DFT results

Formula	Symmetry	Theory	Remark	Result
BiLa₂CsO₆	F4̄3m, cubic	DFT-r2SCAN	-	unit cell volume (40 atoms) 684.8 Å³
Ga₃Ni₄Mn	R3̄m, rhombohedral	r²SCAN+rVV10	-	volume of the unit cell (hexagonal axes, Z = 3) 284.5 Å³
ReLa₂O₅	I4/m, tetragonal	DFT-r2SCAN	-	volume of the conventional unit cell (Z = 4) 482.6 Å³
Ni₂ScLuP₂	Pmn2₁, orthorhombic	DFT-r2SCAN	-	unit cell volume 173.3 Å³; number of formula units Z 2; volume per atom 14.44 Å³
BaLaAl4	P6/mmm	DFT-r2SCAN	-	unit cell volume 343.8 Å³; number of atoms in the cell 12
Sn₃Pt₂	P6₃/mmc, hexagonal	DFT-PBEsol	-	unit-cell volume (10 atoms) 213.7 Å³; volume per atom 21.37 Å³
GaAl₂In₃N₆	Cm, monoclinic	PBE+D3(BJ)	-	cell volume (24 atoms) 317.9 Å³
Ba₄Mn₃CmO₁₂	C2/m, monoclinic	r²SCAN+U	-	volume of the conventional unit cell (40 atoms) 558.4 Å³
Al₇CsSb₄As₂Te₂	I4̄m2, tetragonal	r²SCAN+rVV10	-	volume of the unit cell 933.4 Å³; number of formula units Z 2; volume per atom 29.17 Å³
oxygen	I4/mmm, tetragonal	r²SCAN+D3(BJ)	-	conventional cell volume 41.31 Å³; number of atoms in the cell 4
Cu2ZnSnSe4	I-42m	HSE06+D3	-	cell volume 357.8 Å³; number of atoms in the cell 16
RuCd₂₄Hg₇Te₃₂	P4̄2m, tetragonal	r²SCAN+rVV10	-	unit cell volume (Z = 1) 2198 Å³
Ta3SeBr7	P3m1	r²SCAN+rVV10	-	cell volume V 282.3 Å³; number of atoms in the cell 11
NiCo₂Fe	C2/m, monoclinic	PET-OMat-S (machine-learned potential)	-	cell volume V (Z = 2) 88.51 Å³; volume per atom 11.06 Å³
NiCoPd₄	P4/nmm, tetragonal	EAM (force field)	-	cell volume 164.4 Å³; number of atoms in the cell 12
Ca₃SeC₃	P6̄m2, hexagonal	DFT-PBEsol	-	unit-cell volume 129.3 Å³; number of formula units Z 1
CsHgBrI2	P21/m	DFT-PBEsol	-	unit cell volume (10 atoms) 445.3 Å³
K2NiC2	P-3m1	r²SCAN+rVV10	-	unit cell volume 109.2 Å³; number of atoms in the cell 5
Pb₃Th	Pm3̄m, cubic	DFT-r2SCAN	-	volume of the conventional unit cell 117.2 Å³; number of atoms in the cell 4; volume per atom 29.31 Å³
CdSbAs	I2₁2₁2₁, orthorhombic	DFT-r2SCAN	-	volume of the conventional unit cell 340.7 Å³; number of atoms in the cell 12
Sn₂In₂YbBa	P6̄m2, hexagonal	DFT-r2SCAN	-	cell volume V 188.8 Å³; number of formula units Z 1; volume per atom 31.47 Å³
GaIn₄Sb₅	R3̄m, rhombohedral	DFT-r2SCAN	-	unit cell volume (hexagonal axes) 818.5 Å³; number of formula units Z 3
LiVSi2O6	C2/c	r²SCANh	-	cell volume (40 atoms) 412.0 Å³; volume per atom 10.30 Å³
Ni2FeO4	Fd-3m	DFT-r2SCAN	-	conventional cell volume 549.9 Å³; number of formula units Z 8
AlIrPt	P3m1, trigonal	DFT-PBEsol	-	unit-cell volume 42.72 Å³; number of formula units Z 1
SnZnS2	P-6m2	optB88-vdW	-	volume of the conventional unit cell 220.2 Å³; number of formula units Z 2
Cd2Hg2ZnSe5	I-4m2	Stillinger-Weber (force field)	-	unit-cell volume (20 atoms) 536.0 Å³
tristrontium aluminate	I4/mmm, tetragonal	DFT-r2SCAN	-	volume of the unit cell (22 atoms) 283.6 Å³
Mo₈C₃P	P422, tetragonal	DFT-r2SCAN	-	unit cell volume (Z = 1) 148.3 Å³
Ca(OH)2	P-3m1	r²SCAN0	-	unit cell volume (Z = 1) 53.65 Å³
ScHfI6	R3	r²SCAN+rVV10	-	volume of the conventional unit cell (hexagonal axes, Z = 3) 892.8 Å³
Mn2RuZnC	P4/mmm	vdW-DF2	not the ground state; doubtful	unit-cell volume 65.90 Å³; number of atoms in the cell 5